| Compound | Space group | Functional | Result |
|---|---|---|---|
| Mo2CrB2 | P4/mbm, tetragonal | DFT (r2SCAN) | site magnetic moment (max.) 0.95 μB; magnetization 0.00 T; Fermi-level spin polarization magnitude 0.0 %; min(E_non-FM) − E_FM -20 meV per magnetic atom |
| Ni3O4 | Fd-3m, cubic | r²SCAN+U | site magnetic moment (max.) 1.85 μB; magnetization 0.00 T; Fermi-level spin polarization magnitude 100 % |
| VCoP2 | P-3m1, trigonal | DFT (r2SCAN) | site magnetic moment (max.) 1.20 μB; magnetization 0.00 T; Fermi-level spin polarization magnitude 0.0 %; min(E_non-FM) − E_FM -41 meV per magnetic atom |
| Mn2GeTe3 | P63/mmc, hexagonal | r²SCAN+rVV10 | site magnetic moment (max.) 4.37 μB; magnetization 0.00 T; min(E_non-FM) − E_FM -84 meV per magnetic atom |
| NiAuF6 | R-3 | hybrid DFT (HSE06) | site magnetic moment (max.) 1.69 μB; magnetization 0.11 T; min(E_non-FM) − E_FM 9 meV per magnetic atom |
| Sr3CoO5 | P-43m, cubic | r²SCAN+U | site magnetic moment (max.) 2.99 μB; magnetization 0.00 T; min(E_non-FM) − E_FM -1 meV per magnetic atom |
| NpSe2 | Cmcm, orthorhombic | r²SCAN+rVV10 | site magnetic moment (max.) 3.56 μB; Fermi-level spin polarization magnitude 90 % |
| TiMn4ZnGa2 | I41/amd, tetragonal | DFT (r2SCAN) | site magnetic moment (max.) 3.42 μB; magnetization 1.19 T; Fermi-level spin polarization magnitude 20 % |